First-principles data

1. Sc2Nb2C3 (C2/m): r²SCAN permittivity at 633 nm (ε1) 4.1, permittivity at 633 nm (ε2) 14
2. Ba2SnBiAs (P2_1/m): r2SCAN+rVV10 permittivity at 633 nm (ε1) 12, permittivity at 633 nm (ε2) 9.4
3. Y4RhSn8 (Pmm2): r²SCAN permittivity at 633 nm (ε1) -0.05, permittivity at 633 nm (ε2) 19
4. Ni2AgGa (P4/mmm): r²SCAN permittivity at 633 nm (ε1) -6.9, permittivity at 633 nm (ε2) 17
5. Pt2Cu2ZnGa2 (C2/m): r²SCAN permittivity at 633 nm (ε1) -6.8, permittivity at 633 nm (ε2) 15
6. Pt3Cu2Ag (P-3m1): r²SCAN permittivity at 633 nm (ε1) -11, permittivity at 633 nm (ε2) 17
7. La8Cu2Zn (C2/m): r²SCAN permittivity at 633 nm (ε1) -13, permittivity at 633 nm (ε2) 24
8. Mg3Zn2Ga4 (C2/m): r²SCAN permittivity at 633 nm (ε1) -6.3, permittivity at 633 nm (ε2) 47
9. CaV2B6 (Immm): r²SCAN permittivity at 633 nm (ε1) -1.0, permittivity at 633 nm (ε2) 17
10. Sr2RhGa2 (C2/m): r²SCAN permittivity at 633 nm (ε1) -5.9, permittivity at 633 nm (ε2) 14
11. AgZn4Ga3 (C2/m): r²SCAN permittivity at 633 nm (ε1) -31, permittivity at 633 nm (ε2) 27
12. ZrZn2In (P4/mmm): r²SCAN permittivity at 633 nm (ε1) 10, permittivity at 633 nm (ε2) 14
13. YAu2GaAl (P4/nmm): r²SCAN permittivity at 633 nm (ε1) -6.4, permittivity at 633 nm (ε2) 15
14. KLi6ZrO6 (R-3m): r²SCAN permittivity at 633 nm (ε1) 1.6, permittivity at 633 nm (ε2) 0.35
15. Ba2GeSbAs (P2_1/m): r2SCAN+rVV10 permittivity at 633 nm (ε1) 8.0, permittivity at 633 nm (ε2) 7.6
16. BaMg2PdAl (P4/mmm): r²SCAN permittivity at 633 nm (ε1) 8.9, permittivity at 633 nm (ε2) 17
17. Ca3Cu2Ge4 (C2/m): r²SCAN permittivity at 633 nm (ε1) 6.2, permittivity at 633 nm (ε2) 11
18. Zn3GaAl (C2/m): r²SCAN permittivity at 633 nm (ε1) -39, permittivity at 633 nm (ε2) 34
19. BaSrNi2As4 (Amm2): r²SCAN permittivity at 633 nm (ε1) -0.70, permittivity at 633 nm (ε2) 13
20. Ta2V3Al (R-3m): r²SCAN permittivity at 633 nm (ε1) -0.95, permittivity at 633 nm (ε2) 27
21. SmAsSe (P4/nmm): r²SCAN permittivity at 633 nm (ε1) -0.75, permittivity at 633 nm (ε2) 4.2
22. Ag7Zn2Al2 (Imm2): r²SCAN permittivity at 633 nm (ε1) -15, permittivity at 633 nm (ε2) 13
23. SrPtZn2 (Pnma): r²SCAN permittivity at 633 nm (ε1) -3.4, permittivity at 633 nm (ε2) 17
24. YAg2Zn5 (Immm): r²SCAN permittivity at 633 nm (ε1) -13, permittivity at 633 nm (ε2) 16